We ran r2SCAN meta-GGA on Co2 Fe1 Ni1 [#119] and found that its unit-cell volume (8 atoms) is 87.44 Å³.
When As4 Ga4 In1 Sb1 [#8] is calculated with r2SCAN meta-GGA, the unit-cell volume is 500.1 Å³ and the number of atoms in the cell is 20.
We ran PET-OMAD-S (machine-learned potential) on Al2 As1 Cu1 Se2 [#119] and found that its unit-cell volume (12 atoms) is 261.2 Å³.
When Pr3 Sb1 Se3 [#214] is calculated with r2SCAN+rVV10, the unit-cell volume is 1873 Å³ and the number of atoms in the cell is 56.
When Al1 In1 O3 [#161] is calculated with PET-OMAD-S+D3(BJ) (machine-learned potential), the unit-cell volume (hexagonal axes, Z = 6) is 300.5 Å³.
When O9 P3 Rb1 Zn1 [#155] is calculated with r2SCAN meta-GGA, the unit-cell volume (hexagonal axes, 42 atoms) is 671.6 Å³.
When ZrSi2 [P6422] is calculated with r2SCAN meta-GGA, the unit-cell volume is 149.6 Å³ and the number of atoms in the cell is 9.
When Al1 B1 N2 [#160] is calculated with LAK, the unit-cell volume (hexagonal axes) is 99.55 Å³ and the number of formula units Z is 3.
We ran r2SCAN meta-GGA on Ba1 Be2 O8 P2 [#147] and found that its unit-cell volume is 165.0 Å³ and its number of atoms in the cell is 13.
We ran r2SCAN+U on Cu1 Li1 O4 Sb1 [#74] and found that its unit-cell volume (28 atoms) is 318.6 Å³.
When Al2 As3 In2 P1 [#115] is calculated with r2SCAN+D4, the unit-cell volume (8 atoms) is 197.1 Å³.
When K2GeP2 [Ibam] is calculated with r2SCAN+rVV10, the unit-cell volume is 557.0 Å³ and the number of atoms in the cell is 20.
We ran r2SCAN meta-GGA on Au4 Yb1 [#87] and found that its unit-cell volume is 190.6 Å³, its number of atoms in the cell is 10 and its volume per atom is 19.06 Å³.
We ran r2SCAN meta-GGA on Al6 As2 P1 Sb3 [#157] and found that its unit-cell volume (12 atoms) is 307.4 Å³.
When Pb2Nb2O3(SeO3)4 [C2/c] is calculated with rev-vdW-DF2, the unit-cell volume is 1446 Å³ and the number of formula units Z is 4.
When In1 Ti1 Zr1 [#107] is calculated with HSE06 hybrid DFT, the unit-cell volume (Z = 2) is 123.1 Å³.
When Al1 Li1 Sb2 Se2 Sr3 [#160] is calculated with r2SCAN+rVV10, the unit-cell volume (hexagonal axes) is 780.8 Å³ and the number of formula units Z is 3.
When Hf1 O9 Sc2 Sr3 [#164] is calculated with SevenNet-0 (machine-learned potential), the unit-cell volume is 212.6 Å³ and the number of formula units Z is 1.
We ran DFT (PBEsol) on MgTe3 [P-421m] and found that its unit-cell volume is 262.1 Å³ and its number of formula units Z is 2.
When Co1 Cu1 Ge2 La2 N2 [#115] is calculated with DFT (PBEsol), the unit-cell volume (8 atoms) is 126.5 Å³ and the volume per atom is 15.81 Å³.
We ran r2SCAN meta-GGA on Ga1 Ir4 Sc5 [#123] and found that its unit-cell volume (10 atoms) is 169.8 Å³.
When CoAl4Cu3 [P3m1] is calculated with DFT (PBEsol), the unit-cell volume (8 atoms) is 104.6 Å³.
We ran MS2 on Ta3 W5 [#47] and found that its unit-cell volume is 129.1 Å³ and its number of atoms in the cell is 8.
When alpha-spodumene (LiAlSi2O6) is calculated with optB88-vdW, the unit-cell volume (40 atoms) is 396.8 Å³ and the volume per atom is 9.920 Å³.
We ran PET-OMAD-S+D3(BJ) (machine-learned potential) on As1 Ca4 I5 [#139] and found that its unit-cell volume is 732.3 Å³ and its number of atoms in the cell is 20.
We ran HSE12s on As1 Bi4 Ga3 In2 [#160] and found that its unit-cell volume (hexagonal axes) is 977.7 Å³ and its number of formula units Z is 3.
We ran r2SCAN meta-GGA on YGeTaO6 [P-31c] and found that its unit-cell volume is 219.3 Å³, its number of atoms in the cell is 18 and its volume per atom is 12.18 Å³.
We ran DFT (PBEsol) on Al5 As2 In3 P2 Sb4 [#8] and found that its unit-cell volume (32 atoms) is 864.0 Å³.
We ran r2SCAN+D3(BJ) on C1 Cl1 N1 [#160] and found that its unit-cell volume (hexagonal axes) is 175.5 Å³, its number of formula units Z is 3 and its volume per atom is 19.50 Å³.
When Se1 Te4 Zn5 [#119] is calculated with DFT (PBEsol), the unit-cell volume is 534.8 Å³ and the number of formula units Z is 2.
When Co2 Fe3 Mn3 Pt2 [#99] is calculated with DFT (PBEsol), the unit-cell volume is 121.0 Å³ and the number of formula units Z is 1.
When Al1 Nb1 O6 Sr2 [#123] is calculated with DFT-LDA, the unit-cell volume (Z = 1) is 116.6 Å³.